Computed values

BaSbP2 (C2/m)
functional: MACE-MPA-0 (machine-learned potential)
mean atomic volume: 28.2 A^3/atom

C6H5ClN2O2 (P-1, #2)
functional: r2SCAN+rVV10
formation energy relative to the convex hull: 431 meV/atom
cohesive energy E_c: 4.80 eV atom⁻¹
theoretical density: 1.75 g cm⁻³

C6H2Br2N2O (P212121), at 1 GPa
functional: r2SCAN+D3(BJ)
electron effective mass: 3.54 m_e

Ba2CaZn3Ge4 (P-4m2)
functional: r²SCAN
unscreened free-electron (Drude) plasma energy: 3.72 eV
minimum Drude plasma frequency over polarization directions: 1.04 eV
energy of the lowest-lying plasmon: 11.98 eV
total solar absorptance of an opaque surface: 47 %
visible light transmittance of a 10 nm film: 28 %
hyperbolic spectral bandwidth Δ(ħω): 0.22 eV

Y4NiSe3 (Cmmm, #65)
functional: r²SCAN
remark: metallic, and in good metals electrons carry most of the heat
bulk modulus divided by modulus of rigidity: 1.72
longitudinal sound velocity: 4.74 km/s
transverse sound velocity: 2.72 km/s
average elastic wave velocity v_m: 3.02 km/s
Debye temperature (Θ_D): 312 K
amorphous limit of the lattice thermal conductivity: 0.68 W/m·K

YbMn2Ge2 (I4/mmm, #139)
functional: r²SCAN
G-modulus: 48.7 GPa
Young's modulus (Y): 119 GPa
Poisson's ratio ν: 0.22
theoretical density: 7.81 g cm⁻³
bulk modulus under hydrostatic loading: 70.6 GPa
universal anisotropy index A^U: 0.12

CsNa2AlO3 (C2/m)
functional: r²SCAN
theoretical density: 3.75 g cm⁻³
cohesive energy E_c: 4.29 eV atom⁻¹

Sn(SO3)2 (stannic sulfite) (P21/c, #14), Cl substitutional on O (ClO), Wyck. 4e, frac. coords [0.09, 0.08, 0.75]
functional: r2SCAN with HSE06 band edges
unpaired electron number in the q = +1 state: 0.00
unpaired electron number in the q = 0 state: 1
unpaired electron number in the q = -1 state: 0.00